Simulation summary

At the rVV10 level, Fe₂Sb₃ in R3̄c (remark: doubtful) shows a unit-cell volume (hexagonal axes, 30 atoms) of 607.2 Å³. According to PET-OMAD-S (machine-learned potential), GaAlAsSb in P2/m has a unit cell volume of 210.9 Å³ and a number of atoms in the cell of 8. At the r2SCAN+D3(BJ) level, Sb₃AsSe₃ in R3̄m shows a unit cell volume (hexagonal axes) of 1128 Å³, a number of formula units Z of 6 and a volume per atom of 26.86 Å³. At the PET-OMat-S (machine-learned potential) level, CuRh₅ in P4/mmm shows a volume of the conventional unit cell of 82.42 Å³, a number of atoms in the cell of 6 and a volume per atom of 13.74 Å³. According to DFT (r2SCAN), Ge4SnSSe4 in R3m (remark: doubtful: it relaxed to a cell whose proportions differ from the given one's by over 8%) has a unit-cell volume (hexagonal axes, 30 atoms) of 727.2 Å³ and a volume per atom of 24.24 Å³. According to PET-MAD-S 1.6 (machine-learned potential), WTi₂B₂ in P4/mbm has a cell volume V of 115.4 Å³ and a number of atoms in the cell of 10. At the r2SCAN+rVV10 level, Sr4SiP4 in P-43n shows a volume of the unit cell of 1909 Å³, a number of atoms in the cell of 72 and a volume per atom of 26.52 Å³. At the DFT-PBEsol level, GaAl₂As₃ in P3m1 shows a conventional cell volume of 137.1 Å³ and a number of atoms in the cell of 6. According to hybrid DFT (HSE06), Y₄N₂Br₅Cl in Cm has a cell volume V of 664.9 Å³, a number of atoms in the cell of 24 and a volume per atom of 27.71 Å³. According to DFT-PBEsol, SrAuP in I-4m2 has a unit-cell volume of 271.2 Å³ and a number of formula units Z of 4. According to DFT (r2SCAN), cubic Laves phase Al₂U (remark: doubtful) has a cell volume (Z = 8) of 458.3 Å³. According to r2SCAN+rVV10, ThNa₃Cl₆F in P6₃mc has a cell volume V of 495.7 Å³ and a number of formula units Z of 2.